Computed values

WC-type niobium nitride, dilute B on the N site by DFT-r2SCAN (remark: with a chemical potential of -2.17 eV for the replaced atom) -> heat of solution from its element 0.98 eV
Sc₂Te [Pnma], dilute Cu solute by DFT-r2SCAN (remark: it replaces Te; with a chemical potential of -2.72 eV for the replaced atom) -> heat of solution from its element -0.44 eV
BiCuSr [P6₃/mmc], dilute Mn solute by r2SCAN+rVV10 (remark: it replaces Cu; with a chemical potential of 0.0 eV for the replaced atom) -> heat of solution from its element 0.87 eV
orthorhombic ditungsten carbide, dilute Ta on the W site by DFT-r2SCAN (remark: with a chemical potential of 0.0 eV for the replaced atom) -> heat of solution from its element -1.17 eV